tin silicide SnSi7 (space group #8) | GFN1-xTB (tight binding) | unit-cell volume: 367.0 Å³ | number of formula units Z: 2
MoWIr2Rh6Ni6 (space group I-42m) | r²SCAN | cell volume (32 atoms): 413.9 Å³ | volume per atom: 12.94 Å³
γ-In2S3 (space group P-3m1) | PBE+D3(BJ) | volume of the unit cell (Z = 1): 112.2 Å³
NaCl-type gallium(III) phosphide | HSE06 | conventional cell volume (8 atoms): 133.5 Å³ | volume per atom: 16.69 Å³
cesium lead oxide Cs2Pb2O3 (space group #199) | LDA | unit-cell volume (28 atoms): 699.5 Å³ | volume per atom: 24.98 Å³
ordered Zr1.5Ti0.5CPb (space group #156) | HSE06 | cell volume: 140.9 Å³ | number of atoms in the cell: 8
intermetallic CoIr2Zn (space group #99) | LDA (remark: doubtful) | unit cell volume (4 atoms): 50.25 Å³
LaPd4As2 (space group Cmmm) | r²SCAN | unit-cell volume (Z = 2): 256.9 Å³
ordered AlP0.75As0.25 (space group #8) | PBEsol | unit-cell volume (16 atoms): 337.7 Å³
Cs2Cd2BrCl5 (space group #8) | PET-MAD-S 1.6 (machine-learned potential) | volume of the unit cell: 599.9 Å³ | number of formula units Z: 2
ordered Mg0.25Cd0.5Hg0.25S0.5Se0.5 (space group #6) | r²SCAN | cell volume (8 atoms): 212.2 Å³
matlockite-type barium hydride chloride | r²SCAN | unit cell volume (6 atoms): 140.2 Å³ | volume per atom: 23.36 Å³